crystal & symmetry & functional & result \\
\hline
C₆H₄N₁₀S₂Zn & #15 & r²SCAN+rVV10 & C11 16.4 GPa; C12 11.7 GPa; C13 4.9 GPa; C22 29.0 GPa; C23 23.4 GPa; C33 62.2 GPa \\
LaScO2S & P4mm & r2SCAN meta-GGA & C11 194 GPa; C12 70.1 GPa; C13 70.4 GPa; C33 115 GPa; C44 23.3 GPa; C66 83.1 GPa \\
Sr2Co(PO4)2 & P21/c & r²SCAN+U & C46 7.5 GPa \\
EuAu2Al2 & P4/nmm & r2SCAN meta-GGA & C11 139 GPa; C12 45.2 GPa; C13 77.6 GPa; C33 125 GPa; C44 36.4 GPa; C66 24.6 GPa \\
Al3CrS6 & R3 & r²SCAN and HSE06 & C15 -2.2 GPa \\
La₂MgCu₂ & #127 & r2SCAN meta-GGA & C11 65.3 GPa; C12 45.8 GPa; C13 44.3 GPa; C33 66.9 GPa; C44 23.5 GPa; C66 17.5 GPa \\
CaGeSeO₆ & #163 & r2SCAN meta-GGA & C11 309 GPa; C12 123 GPa; C13 59.4 GPa; C33 152 GPa; C44 53.0 GPa; C15 21.4 GPa \\
La₃YSb₄ & #65 & r²SCAN+rVV10 & C11 102 GPa; C12 16.6 GPa; C13 57.3 GPa; C22 144 GPa; C23 16.5 GPa; C33 103 GPa \\
SnP4 & P21/c & r2SCAN meta-GGA & C11 64.8 GPa; C12 22.5 GPa; C13 48.0 GPa; C22 34.1 GPa; C23 33.8 GPa; C33 84.5 GPa \\
Fe3Cr12S20 & P-1 & r2SCAN meta-GGA & C45 4.3 GPa; C46 2.4 GPa; C56 -1.0 GPa \\
alpha-Tl₂Te₂O₅ & - & r²SCAN+rVV10 & C44 26.6 GPa; C55 14.5 GPa; C66 12.0 GPa; C15 -3.9 GPa; C25 5.3 GPa; C35 -8.2 GPa \\
Sr2ZrVO6 & P21/c & r²SCAN+U & C11 285 GPa; C12 118 GPa; C13 125 GPa; C22 288 GPa; C23 104 GPa; C33 278 GPa \\
ScMoSi & Pnma & r2SCAN meta-GGA & C11 262 GPa; C12 111 GPa; C13 82.8 GPa; C22 212 GPa; C23 96.2 GPa; C33 308 GPa \\
CrTi₄S₈ & #12 & r2SCAN meta-GGA & C11 85.7 GPa; C12 26.8 GPa; C13 24.3 GPa; C22 153 GPa; C23 34.4 GPa; C33 158 GPa \\
MoCrAs₂ & #26 & r2SCAN meta-GGA & C11 169 GPa; C12 60.7 GPa; C13 76.6 GPa; C22 202 GPa; C23 77.5 GPa; C33 198 GPa \\
La4AuTe2Se & P2/m & r²SCAN+rVV10 & C44 37.1 GPa; C55 40.6 GPa; C66 27.0 GPa; C15 -16.7 GPa; C25 20.3 GPa; C35 0.6 GPa \\